Task: estimate the r2SCAN+U+rVV10 shifted to the HSE06 gap result for NaBiCoCl6 (P-31c).
Answer: direct absorption edge (α = 1 μm⁻¹) 4.10 eV, computed absorption onset relative to the band gap 0.01 eV, direct absorption edge (α = 10 μm⁻¹) 5.32 eV, linear absorption coefficient (direct transitions, 589 nm) 0.00 per μm and photovoltaic efficiency limit of a 0.5 μm film from direct optical transitions 0.0 %

Q: What does r2SCAN+rVV10 shifted to the HSE06 gap give for Cs3P2Cl9 (P-3m1)?
A: The direct absorption edge (α = 1 μm⁻¹) is 2.84 eV, the computed absorption onset relative to the band gap is 0.10 eV, the direct absorption edge (α = 10 μm⁻¹) is 3.10 eV, the linear absorption coefficient (direct transitions, 589 nm) is 0.00 per μm and the photovoltaic efficiency limit of a 0.5 μm film from direct optical transitions is 6.1 %.

Q: What does r2SCAN+U shifted to the HSE06 gap give for VP3O9 (P212121)?
A: The direct absorption edge (α = 1 μm⁻¹) is 3.56 eV, the computed absorption onset relative to the band gap is 0.08 eV, the direct absorption edge (α = 10 μm⁻¹) is 5.57 eV, the linear absorption coefficient (direct transitions, 589 nm) is 0.00 per μm and the photovoltaic efficiency limit of a 0.5 μm film from direct optical transitions is 0.8 %.

Task: estimate the r2SCAN shifted to the HSE06 gap + SOC result for C12H22O4Pb (P-1, no. 2).
Answer: direct absorption edge (α = 1 μm⁻¹) 5.37 eV, computed absorption onset relative to the band gap 0.07 eV, direct absorption edge (α = 10 μm⁻¹) 5.54 eV, linear absorption coefficient (direct transitions, 589 nm) 0.00 per μm and photovoltaic efficiency limit of a 0.5 μm film from direct optical transitions 0.0 %

Q: What does r2SCAN+rVV10 shifted to the HSE06 gap give for Ge2P2S6 (Pc, no. 7)?
A: The direct absorption edge (α = 1 μm⁻¹) is 3.14 eV, the computed absorption onset relative to the band gap is 0.25 eV, the direct absorption edge (α = 10 μm⁻¹) is 3.38 eV, the linear absorption coefficient (direct transitions, 589 nm) is 0.00 per μm and the photovoltaic efficiency limit of a 0.5 μm film from direct optical transitions is 3.7 %.

Task: estimate the r2SCAN shifted to the HSE06 gap + SOC result for Na2U2SiO8F2 (I4_1/amd, no. 141).
Answer: direct absorption edge (α = 1 μm⁻¹) 3.86 eV, computed absorption onset relative to the band gap 0.04 eV, direct absorption edge (α = 10 μm⁻¹) 4.50 eV, linear absorption coefficient (direct transitions, 589 nm) 0.00 per μm and photovoltaic efficiency limit of a 0.5 μm film from direct optical transitions 0.2 %

Q: What does r2SCAN shifted to the HSE06 gap give for RbTeF5 (Pnma, no. 62)?
A: The direct absorption edge (α = 1 μm⁻¹) is 6.72 eV, the computed absorption onset relative to the band gap is 0.08 eV, the direct absorption edge (α = 10 μm⁻¹) is 7.03 eV, the linear absorption coefficient (direct transitions, 589 nm) is 0.00 per μm and the photovoltaic efficiency limit of a 0.5 μm film from direct optical transitions is 0.0 %.

Task: estimate the r2SCAN+rVV10 shifted to the HSE06 gap result for C2H6N4S (C2/c).
Answer: direct absorption edge (α = 1 μm⁻¹) 4.33 eV, computed absorption onset relative to the band gap 0.10 eV, direct absorption edge (α = 10 μm⁻¹) 4.43 eV, linear absorption coefficient (direct transitions, 589 nm) 0.00 per μm and photovoltaic efficiency limit of a 0.5 μm film from direct optical transitions 0.0 %

Task: estimate the r2SCAN+rVV10 shifted to the HSE06 gap result for K3ThCl7 (Cm, no. 8).
Answer: direct absorption edge (α = 1 μm⁻¹) 6.11 eV, computed absorption onset relative to the band gap 0.11 eV, direct absorption edge (α = 10 μm⁻¹) 6.32 eV, linear absorption coefficient (direct transitions, 589 nm) 0.00 per μm and photovoltaic efficiency limit of a 0.5 μm film from direct optical transitions 0.0 %

Q: What does r2SCAN+rVV10 shifted to the HSE06 gap give for KNdGeS4 (P2_1, no. 4) (remark: 4f levels left out)?
A: The direct absorption edge (α = 1 μm⁻¹) is 3.66 eV, the computed absorption onset relative to the band gap is 0.34 eV, the direct absorption edge (α = 10 μm⁻¹) is 4.18 eV, the linear absorption coefficient (direct transitions, 589 nm) is 0.00 per μm and the photovoltaic efficiency limit of a 0.5 μm film from direct optical transitions is 0.8 %.

Task: estimate the r2SCAN shifted to the HSE06 gap result for orthorhombic LiInS2.
Answer: direct absorption edge (α = 1 μm⁻¹) 3.34 eV, computed absorption onset relative to the band gap 0.02 eV, direct absorption edge (α = 10 μm⁻¹) 4.00 eV, linear absorption coefficient (direct transitions, 589 nm) 0.00 per μm and photovoltaic efficiency limit of a 0.5 μm film from direct optical transitions 2.0 %

Q: What does r2SCAN shifted to the HSE06 gap give for SrGa2SnO6 (R-3, no. 148)?
A: The direct absorption edge (α = 1 μm⁻¹) is 5.13 eV, the computed absorption onset relative to the band gap is 0.26 eV, the direct absorption edge (α = 10 μm⁻¹) is 5.68 eV, the linear absorption coefficient (direct transitions, 589 nm) is 0.00 per μm and the photovoltaic efficiency limit of a 0.5 μm film from direct optical transitions is 0.0 %.

Q: What does r2SCAN shifted to the HSE06 gap + SOC give for NaBiWO4(SO4) (I-4, no. 82)?
A: The direct absorption edge (α = 1 μm⁻¹) is 4.35 eV, the computed absorption onset relative to the band gap is 0.12 eV, the direct absorption edge (α = 10 μm⁻¹) is 4.41 eV, the linear absorption coefficient (direct transitions, 589 nm) is 0.00 per μm and the photovoltaic efficiency limit of a 0.5 μm film from direct optical transitions is 0.0 %.

Task: estimate the r2SCAN shifted to the HSE06 gap result for Rb3CmSb2O6 (P-3m1, no. 164).
Answer: direct absorption edge (α = 1 μm⁻¹) 3.93 eV, computed absorption onset relative to the band gap 0.35 eV, direct absorption edge (α = 10 μm⁻¹) 4.07 eV, linear absorption coefficient (direct transitions, 589 nm) 0.00 per μm and photovoltaic efficiency limit of a 0.5 μm film from direct optical transitions 0.1 %

Q: What does r2SCAN shifted to the HSE06 gap give for Rb3La(PO4)2 (P-3m1)?
A: The direct absorption edge (α = 1 μm⁻¹) is 6.48 eV, the computed absorption onset relative to the band gap is 0.15 eV, the direct absorption edge (α = 10 μm⁻¹) is 6.72 eV, the linear absorption coefficient (direct transitions, 589 nm) is 0.00 per μm and the photovoltaic efficiency limit of a 0.5 μm film from direct optical transitions is 0.0 %.

Task: estimate the r2SCAN+rVV10 shifted to the HSE06 gap result for C16H14N8S2 (P2_1/c, no. 14).
Answer: direct absorption edge (α = 1 μm⁻¹) 4.52 eV, computed absorption onset relative to the band gap 0.06 eV, direct absorption edge (α = 10 μm⁻¹) 4.72 eV, linear absorption coefficient (direct transitions, 589 nm) 0.00 per μm and photovoltaic efficiency limit of a 0.5 μm film from direct optical transitions 0.0 %

Q: What does r2SCAN shifted to the HSE06 gap give for K2ZrV2O8 (P-3, no. 147)?
A: The direct absorption edge (α = 1 μm⁻¹) is 5.13 eV, the computed absorption onset relative to the band gap is 0.10 eV, the direct absorption edge (α = 10 μm⁻¹) is 5.22 eV, the linear absorption coefficient (direct transitions, 589 nm) is 0.00 per μm and the photovoltaic efficiency limit of a 0.5 μm film from direct optical transitions is 0.0 %.

Q: What does r2SCAN shifted to the HSE06 gap give for TlCuZrF7 (Cmcm, no. 63)?
A: The direct absorption edge (α = 1 μm⁻¹) is 4.16 eV, the computed absorption onset relative to the band gap is 0.01 eV, the direct absorption edge (α = 10 μm⁻¹) is 5.66 eV, the linear absorption coefficient (direct transitions, 589 nm) is 0.00 per μm and the photovoltaic efficiency limit of a 0.5 μm film from direct optical transitions is 0.0 %.

Task: estimate the r2SCAN+rVV10 shifted to the HSE06 gap result for C8H14CaCl2N6O4 (P-1, no. 2).
Answer: direct absorption edge (α = 1 μm⁻¹) 4.91 eV, computed absorption onset relative to the band gap 0.04 eV, direct absorption edge (α = 10 μm⁻¹) 4.93 eV, linear absorption coefficient (direct transitions, 589 nm) 0.00 per μm and photovoltaic efficiency limit of a 0.5 μm film from direct optical transitions 0.0 %

Q: What does r2SCAN shifted to the HSE06 gap give for Ba5I2O12 (Pnma, no. 62)?
A: The direct absorption edge (α = 1 μm⁻¹) is 5.23 eV, the computed absorption onset relative to the band gap is 0.61 eV, the direct absorption edge (α = 10 μm⁻¹) is 5.73 eV, the linear absorption coefficient (direct transitions, 589 nm) is 0.00 per μm and the photovoltaic efficiency limit of a 0.5 μm film from direct optical transitions is 0.0 %.

Q: What does r2SCAN+rVV10 shifted to the HSE06 gap give for C8H13NO3S (P21)?
A: The direct absorption edge (α = 1 μm⁻¹) is 6.85 eV, the computed absorption onset relative to the band gap is 0.32 eV, the direct absorption edge (α = 10 μm⁻¹) is 8.45 eV, the linear absorption coefficient (direct transitions, 589 nm) is 0.00 per μm and the photovoltaic efficiency limit of a 0.5 μm film from direct optical transitions is 0.0 %.

Task: estimate the r2SCAN+rVV10 shifted to the HSE06 gap result for C15H13N3O2 (P-1).
Answer: direct absorption edge (α = 1 μm⁻¹) 4.14 eV, computed absorption onset relative to the band gap 0.15 eV, direct absorption edge (α = 10 μm⁻¹) 4.26 eV, linear absorption coefficient (direct transitions, 589 nm) 0.00 per μm and photovoltaic efficiency limit of a 0.5 μm film from direct optical transitions 0.0 %

Q: What does r2SCAN shifted to the HSE06 gap give for KNaPrNbO5 (P4/nmm, no. 129) (remark: 4f levels left out)?
A: The direct absorption edge (α = 1 μm⁻¹) is 5.68 eV, the computed absorption onset relative to the band gap is 0.87 eV, the direct absorption edge (α = 10 μm⁻¹) is 5.80 eV, the linear absorption coefficient (direct transitions, 589 nm) is 0.00 per μm and the photovoltaic efficiency limit of a 0.5 μm film from direct optical transitions is 0.0 %.

Task: estimate the r2SCAN+rVV10 shifted to the HSE06 gap result for C4H12Cl2CoN20 (P4nc, no. 104).
Answer: direct absorption edge (α = 1 μm⁻¹) 5.37 eV, computed absorption onset relative to the band gap 0.76 eV, direct absorption edge (α = 10 μm⁻¹) 5.42 eV, linear absorption coefficient (direct transitions, 589 nm) 0.00 per μm and photovoltaic efficiency limit of a 0.5 μm film from direct optical transitions 0.0 %

Task: estimate the r2SCAN+rVV10 shifted to the HSE06 gap result for RbAgPS3 (C2/m, no. 12).
Answer: direct absorption edge (α = 1 μm⁻¹) 2.80 eV, computed absorption onset relative to the band gap 0.09 eV, direct absorption edge (α = 10 μm⁻¹) 3.87 eV, linear absorption coefficient (direct transitions, 589 nm) 0.00 per μm and photovoltaic efficiency limit of a 0.5 μm film from direct optical transitions 6.5 %

Task: estimate the r2SCAN+rVV10 shifted to the HSE06 gap result for Ba(NH3)2S2 (P-1, no. 2).
Answer: direct absorption edge (α = 1 μm⁻¹) 3.38 eV, computed absorption onset relative to the band gap 0.52 eV, direct absorption edge (α = 10 μm⁻¹) 5.39 eV, linear absorption coefficient (direct transitions, 589 nm) 0.00 per μm and photovoltaic efficiency limit of a 0.5 μm film from direct optical transitions 1.4 %

Q: What does r2SCAN shifted to the HSE06 gap give for CuInSiS4 (I-4, no. 82)?
A: The direct absorption edge (α = 1 μm⁻¹) is 2.83 eV, the computed absorption onset relative to the band gap is 0.11 eV, the direct absorption edge (α = 10 μm⁻¹) is 3.30 eV, the linear absorption coefficient (direct transitions, 589 nm) is 0.00 per μm and the photovoltaic efficiency limit of a 0.5 μm film from direct optical transitions is 6.2 %.

Q: What does r2SCAN+U shifted to the HSE06 gap give for perovskite Mn2FeSbO6?
A: The direct absorption edge (α = 1 μm⁻¹) is 2.91 eV, the computed absorption onset relative to the band gap is 0.19 eV, the direct absorption edge (α = 10 μm⁻¹) is 3.10 eV, the linear absorption coefficient (direct transitions, 589 nm) is 0.00 per μm and the photovoltaic efficiency limit of a 0.5 μm film from direct optical transitions is 5.5 %.

Task: estimate the r2SCAN shifted to the HSE06 gap result for K2Sn2Si2O7 (P-3m1, no. 164).
Answer: direct absorption edge (α = 1 μm⁻¹) 4.09 eV, computed absorption onset relative to the band gap 0.82 eV, direct absorption edge (α = 10 μm⁻¹) 4.14 eV, linear absorption coefficient (direct transitions, 589 nm) 0.00 per μm and photovoltaic efficiency limit of a 0.5 μm film from direct optical transitions 0.0 %

Task: estimate the r2SCAN shifted to the HSE06 gap + SOC result for K6PbF8 (R-3, no. 148).
Answer: direct absorption edge (α = 1 μm⁻¹) 5.84 eV, computed absorption onset relative to the band gap 0.02 eV, direct absorption edge (α = 10 μm⁻¹) 5.84 eV, linear absorption coefficient (direct transitions, 589 nm) 0.00 per μm and photovoltaic efficiency limit of a 0.5 μm film from direct optical transitions 0.0 %

Task: estimate the r2SCAN+rVV10 shifted to the HSE06 gap result for Cs2Hg3Br8 (C2/m, no. 12).
Answer: direct absorption edge (α = 1 μm⁻¹) 3.77 eV, computed absorption onset relative to the band gap 0.15 eV, direct absorption edge (α = 10 μm⁻¹) 4.07 eV, linear absorption coefficient (direct transitions, 589 nm) 0.00 per μm and photovoltaic efficiency limit of a 0.5 μm film from direct optical transitions 0.3 %

Task: estimate the r2SCAN+U shifted to the HSE06 gap result for Mg3Cr4(PO4)6 (P-1, no. 2).
Answer: direct absorption edge (α = 1 μm⁻¹) 4.67 eV, computed absorption onset relative to the band gap 0.30 eV, direct absorption edge (α = 10 μm⁻¹) 5.53 eV, linear absorption coefficient (direct transitions, 589 nm) 0.00 per μm and photovoltaic efficiency limit of a 0.5 μm film from direct optical transitions 0.0 %